Simulation summary

We ran DFT (r2SCAN) on Ba2AuGeSi2 (space group Fmmm) and found that its ρλ along the worst axis is 164 ×10⁻¹⁶ Ω m².
When Sc8CN3S4 (space group R-3m) is calculated with DFT (r2SCAN), the ρλ along the worst axis is 25.7 ×10⁻¹⁶ Ω m².
When LaMg₄Si₂ (space group P4₂/mnm) is calculated with DFT (r2SCAN), the ρλ along the worst axis is 25.1 ×10⁻¹⁶ Ω m².
When Ti₂Ta₂Zn (space group Fmmm) is calculated with DFT (r2SCAN), the ρλ along the worst axis is 27.1 ×10⁻¹⁶ Ω m².
When Lu5Ni19B6 (space group P6/mmm) is calculated with DFT (r2SCAN), the ρλ along the worst axis is 20.0 ×10⁻¹⁶ Ω m².
When Ba6BiPo2I3 (space group C2/m) is calculated with r²SCAN+rVV10, the ρλ along the worst axis is 36.5 ×10⁻¹⁶ Ω m².
We ran r²SCAN+rVV10 on Ca₇Sb₃N₂ (space group I4/mmm) and found that its ρλ along the worst axis is 91.9 ×10⁻¹⁶ Ω m².
We ran r²SCAN+rVV10 on Sr₃SnBi₄ (space group Pmn2₁) and found that its ρλ along the worst axis is 56.6 ×10⁻¹⁶ Ω m².